Simulation summary

Al4 Pd1 Si1 [P4/mmm]
functional: SCAN+rVV10
formation enthalpy: -0.36 eV/atom

Cd3 Se4 Te4 Zn5 [R3m], -2.25% strain along [0001], no Poisson relaxation
functional: PET-OMAD-S (machine-learned potential)
E_strain: 4.093 meV/atom
uniaxial stress σ (positive in tension): -2.176 GPa

Hg2ZnTe3 [Cc], interstitial Hg, in the growth that favours it most
functional: r2SCAN+rVV10 with HSE06 band edges
remark: further charges may be stable
E_form (EF at midgap): 1.25 eV

La1 O7 Si2 Y1 [C2], C2 configuration, 100% heteroatomic pairs
functional: HSE06+BSE
remark: doubtful
lowest direct exciton binding energy: 0.879 eV
index of refraction at 589 nm (excitons included): 1.819

Ca1 Hf1 O1 [Pmmn]
functional: r2SCAN meta-GGA
remark: the magnetic order is undecided
magnetic moment: 0.01 μB per atom

Al3 Cu2 Eu1 [P6/mmm]
functional: DFT (PBEsol)
remark: doubtful
density of states N(E) averaged over approximately EF ± 0.2 eV: 1.095 states/eV per atom

Cu1 Nb2 Te4 [P21/m]
functional: r2SCAN+rVV10
magnetic moment: 0.00 μB per atom

Mg14 Mn1 O16 Ti1 [Pmmm]
functional: r2SCAN+U shifted to the HSE06 gap
long-wavelength refractive index: 1.79
optical permittivity ε_opt: 3.20
index of refraction at 589 nm: 1.83
birefringence in the long-wavelength limit: 0.036
birefringence at a wavelength of 589 nm: 0.077
optical absorption edge at 1 μm⁻¹ (direct transitions only): 2.79 eV